Q: What does r2SCAN+U give for SrV₂(P₂O₇)₂ [P1̄] (at 600 K)?
A: The phonon frequency at 50% of cumulative κ_lat (grain size 100 nm) is 103 cm⁻¹ and the phonon frequency at 90% of cumulative κ_lat (grain size 100 nm) is 530 cm⁻¹.

Q: What does DFT (r2SCAN) give for the calcium copper germanide CaCu₃Ge [Cmcm]?
A: The average net Bader charge per Ca atom is 1.42 e, the average net Bader charge per Cu atom is -0.27 e and the average net Bader charge per Ge atom is -0.62 e.

Task: estimate the DFT (r2SCAN) result for F on O's site next to interstitial O in hexagonal La2O3 [P-3m1] (remark: F_O–O_i(-1) has rearranged away from the named sites; the host may rearrange around F_O–O_i(-3)).
Answer: trap level Et − Ev (-1/-3) 4.38 eV

Task: estimate the DFT (r2SCAN) result for the Pd-Au-In compound PdAu₄In [P1̄].
Answer: unit cell dimension a 4.151 Å, unit cell dimension b 5.140 Å, lattice constant c 5.762 Å, theoretical density 15.92 g/cm3, mean nearest-neighbour (NN) spacing 2.849 Å and average distance between In and its 12 nearest neighbours 2.922 Å

Task: estimate the r2SCAN+rVV10 result for the W-Ir-Ni compound WIr₂Ni [P4/mmm].
Answer: formation energy per atom -0.13 eV/atom

Q: What does r2SCAN+U give for the strontium iron hafnium oxide Sr₂FeHfO₆ [P4/mmm]?
A: The shear modulus G is 103 GPa, the E is 256 GPa, the Poisson ratio is 0.24, the theoretical density is 6.57 g/cm3, the bulk modulus (K) is 167 GPa and the universal elastic anisotropy index is 0.08.

Task: estimate the DFT (r2SCAN) result for the Ca-Mg-Pt-Ga compound Ca₂MgPt₂Ga₃ [Cm].
Answer: closest Pt–Ga contact distance 2.58 Å, closest Mg–Pt contact distance 2.66 Å and closest Ca–Pt contact distance 2.86 Å

Task: estimate the PET-OMat-S (machine-learned potential) result for Na₄Li₂PSb [Amm2].
Answer: cell volume per atom 24.3 Å^3/atom

Q: What does DFT (r2SCAN) give for the Sc-Pd-Bi compound ScPd₆Bi [P4/mmm]?
A: The ⟨V_Bader⟩(Sc) is 9.9 Å^3, the ⟨V_Bader⟩(Pd) is 17.2 Å^3 and the ⟨V_Bader⟩(Bi) is 18.6 Å^3.

Q: What does DFT (r2SCAN) give for ZrRh2Si2 [I4/mmm]?
A: The 400–700 nm absorption cross section per volume of a sphere in water in the small-particle limit is 19 μm²/μm³ and the 700–1350 nm absorption cross section per volume of a sphere in water in the small-particle limit is 4.7 μm²/μm³.

Q: What does DFT (r2SCAN) give for a (120)-oriented surface of Nb₉O₂₁(PO₄) [I4̄] (terminated by O over O, O, O and O, from the bulk band edges)?
A: The VBM depth below vacuum is 8.54 eV.

Q: What does G0W0+BSE give for potassium hexafluoroosmate(V) (KOsF₆) [R3̄]?
A: The Eb^exc of the direct-exciton ground state is 4.855 eV, the lowest bright exciton energy is 5.768 eV and the n(589 nm) with excitonic effects is 1.470.